{"formula": "CaP4O11", "sg": "Cmce", "case": "Cl_O, 8f (0, 0.13, 0.4)", "xc": "r2SCAN with HSE06 band edges", "trap level Et − Ev (+1/-1) [eV]": 4.09, "trap depth Ec − Et (+1/-1) [eV]": 3.31}
{"formula": "wakefieldite (YVO4)", "case": "v_O", "xc": "hybrid DFT (HSE06)", "remark": "further charges may be stable", "trap level Et − Ev (+2/+1) [eV]": 2.63, "trap depth Ec − Et (+2/+1) [eV]": 1.94, "trap level Et − Ev (+1/0) [eV]": 3.63, "trap depth Ec − Et (+1/0) [eV]": 0.94}
{"formula": "Y2S3", "sg": "Pnma", "case": "P on S's site, site 4c at 0.12 0.25 0.94", "xc": "hybrid DFT (HSE06)", "trap level Et − Ev (+3/+1) [eV]": 0.54, "trap depth Ec − Et (+3/+1) [eV]": 0.91, "trap level Et − Ev (+1/-1) [eV]": 1.24, "trap depth Ec − Et (+1/-1) [eV]": 0.21}
{"formula": "Ag2MgGeS4", "sg": "I-4", "case": "Tb on Ag's site, site 2c at 0 0.5 0.25", "xc": "hybrid DFT (HSE06)", "remark": "further charges may be stable; 4f levels left out", "trap level Et − Ev (+2/0) [eV]": 1.73, "trap depth Ec − Et (+2/0) [eV]": 0.70}
{"formula": "ZnBe3Se4", "sg": "P-43m", "case": "Li_Be", "xc": "hybrid DFT (HSE06)", "trap level Et − Ev (0/-1) [eV]": 0.19, "trap depth Ec − Et (0/-1) [eV]": 3.37}
{"formula": "ZnBeTe2", "sg": "Pmn2_1", "case": "Te_i", "xc": "r2SCAN+rVV10 with HSE06 band edges", "trap level Et − Ev (0/-1) [eV]": 2.00, "trap depth Ec − Et (0/-1) [eV]": 0.57, "trap level Et − Ev (-1/-2) [eV]": 2.05, "trap depth Ec − Et (-1/-2) [eV]": 0.52}
{"formula": "AgGeSbO5", "sg": "C2/c", "case": "V_Ag", "xc": "r2SCAN with HSE06 band edges", "remark": "further charges may be stable", "trap level Et − Ev (0/-1) [eV]": 1.04, "trap depth Ec − Et (0/-1) [eV]": 1.06}
{"formula": "inverse spinel MgGa2O4", "sg": "Imma", "case": "Ga_i", "xc": "DD-RSH-CAM", "trap level Et − Ev (+3/+1) [eV]": 4.68, "trap depth Ec − Et (+3/+1) [eV]": 1.46}